DFT results

AsGa<sub>5</sub>InSb<sub>5</sub> [#156] | r²SCAN-L | unit cell volume: 346.9 Å³ | number of atoms in the cell: 12 | volume per atom: 28.91 Å³
Ba<sub>2</sub>RhZn [#11] | r2SCAN meta-GGA | cell volume (Z = 2): 264.7 Å³
Ba7ZrN6 [Pbcn] | r2SCAN meta-GGA | unit-cell volume (Z = 4): 1310 Å³
As<sub>2</sub>SSe<sub>2</sub> [#12] | MACE-MPA-0+D3(BJ) (machine-learned potential) | unit cell volume: 475.3 Å³ | number of formula units Z: 4
FeH<sub>4</sub>NO<sub>8</sub>S<sub>2</sub> [#146] | r²SCAN+U+rVV10 | unit cell volume (hexagonal axes, Z = 3): 472.8 Å³
K<sub>3</sub>NaTe<sub>2</sub> [#115] | GGA-PBE | volume of the unit cell (6 atoms): 257.1 Å³ | volume per atom: 42.85 Å³
Sn<sub>2</sub>Te<sub>3</sub> [#166] | r²SCAN+rVV10 | unit cell volume (hexagonal axes, 15 atoms): 476.2 Å³
Ta3W2Ru [P4/mmm] | HSE06 hybrid DFT | cell volume V: 98.43 Å³ | number of formula units Z: 1
BaBi<sub>10</sub>Sr [#12] | GGA-PBEsol | volume of the conventional unit cell: 786.0 Å³ | number of formula units Z: 2
Fr2NaNpCl6 [Fm-3m] | r²SCAN+rVV10 | cell volume V: 1284 Å³ | number of formula units Z: 4
BaP<sub>2</sub>Zr [#166] | r2SCAN meta-GGA | unit cell volume (hexagonal axes, 12 atoms): 300.1 Å³
Ta<sub>3</sub>W [#71] | r2SCAN meta-GGA | unit-cell volume (8 atoms): 139.5 Å³
CN<sub>2</sub>Ta<sub>2</sub>Ti [#38] | GGA-PBE | cell volume V (Z = 2): 139.2 Å³ | volume per atom: 11.60 Å³
CdAlSiAs3 [C2221] | r²SCAN+rVV10 | unit cell volume (24 atoms): 558.7 Å³ | volume per atom: 23.28 Å³
Co5Ni [P-3m1] | r2SCAN meta-GGA | volume of the unit cell: 65.40 Å³ | number of formula units Z: 1 | volume per atom: 10.90 Å³
Pt<sub>6</sub>Se<sub>5</sub>Te [#155] | PET-MAD-S 1.6 (machine-learned potential) | unit cell volume (hexagonal axes, 36 atoms): 714.2 Å³
CdHgZn2S4 [Cm] | Stillinger-Weber (force field) | unit cell volume: 355.9 Å³ | number of formula units Z: 2
AuInZr [#186] | HSE06 hybrid DFT | conventional cell volume (Z = 2): 125.5 Å³
As<sub>2</sub>Ca<sub>2</sub>O<sub>7</sub> [#2] | r2SCAN meta-GGA | unit cell volume: 285.8 Å³ | number of formula units Z: 2 | volume per atom: 12.99 Å³
K<sub>2</sub>LiPSe<sub>4</sub> [#70] | r²SCAN+rVV10 | unit cell volume (64 atoms): 1857 Å³
NaZr3O6 [Cm] | r2SCAN meta-GGA | cell volume V: 258.0 Å³ | number of atoms in the cell: 20
BaRh<sub>5</sub>Sb<sub>3</sub> [#63] | r2SCAN meta-GGA | cell volume: 737.3 Å³ | number of atoms in the cell: 36 | volume per atom: 20.48 Å³
Al<sub>2</sub>GaInS<sub>6</sub> [#146] | MACE-MPA-0 (machine-learned potential) | volume of the conventional unit cell (hexagonal axes): 575.0 Å³ | number of formula units Z: 3
S<sub>2</sub>SeSn<sub>4</sub>Te [#47] | r2SCAN meta-GGA | unit cell volume: 218.6 Å³ | number of formula units Z: 1 | volume per atom: 27.32 Å³
BaO<sub>6</sub>SnSrTi [#47] | rigid-ion Morse (force field) | unit-cell volume (Z = 1): 130.8 Å³
CuGaOS [#160] | MACE-MPA-0 (machine-learned potential) | unit cell volume (hexagonal axes, Z = 3): 183.3 Å³
Ru<sub>4</sub>TaW<sub>4</sub> [#139] | SevenNet-0 (machine-learned potential) | unit cell volume (Z = 2): 277.7 Å³ | volume per atom: 15.43 Å³
As<sub>6</sub>Rh<sub>7</sub>Tb<sub>4</sub> [#229] | r2SCAN meta-GGA | unit cell volume (34 atoms): 585.8 Å³
CuHfInS<sub>2</sub>Se [#11] | PET-OMat-S (machine-learned potential) | unit cell volume: 279.8 Å³ | number of atoms in the cell: 12 | volume per atom: 23.31 Å³
2H-CuGaO<sub>2</sub> | AM05 | cell volume (8 atoms): 88.51 Å³
InSe<sub>3</sub>Y [#11] | PET-OMat-S (machine-learned potential) | unit cell volume (10 atoms): 323.4 Å³
MoNiSi [F-43m] | GGA-PBE | volume of the unit cell (Z = 4): 175.9 Å³